Calculated properties

TaReB in Pmma
functional: revTPSS
ρ$_{calc}$: 17.00 g/cm^3
density of states at the Fermi level: 0.37 per eV per atom

SrLaIr4 in F-43m
functional: DFT (r2SCAN)
relative change in magnetic moment per unit volumetric strain, (dM/M)/(dV/V): 7.42
bulk modulus B: 174 GPa

Ni(IO3)2 in P21
functional: DFT (r2SCAN)
shortest I–O bond length: 1.82 Å
shortest Ni–O bond length: 2.03 Å

Rh$_2$P(100) [Fm-3m] deposited on Ba$_3$Nb$_2$O$_8$(01-12) [R-3m], coincidence cell 2
functional: r2SCAN+rVV10
d$_{min}$ (film–substrate): 2.13 Å
interface dipole potential: 1.58 eV

tetragonal YTi$_2$In$_4$ in I4/mmm
functional: DFT (r2SCAN)
number of 5p electrons per indium atom in filled states: 2.3
band center ε_5p − E$_F$ of occupied In states: -2.91 eV

K2NaRbAg2Bi2 in Pm
functional: BLYP
volume per atom: 37.6 Å3/atom

tetragonal uranium nitride bromide in P4/nmm
functional: r2SCAN+rVV10
magnitude of e²qQ/h at the Br site: 30.9 MHz
highest ν$_{NQR}$(Br): 15.4 MHz

BaAg2AsSe4 in I222
functional: r2SCAN+rVV10
DOS(E$_F$): 0.51 per eV per atom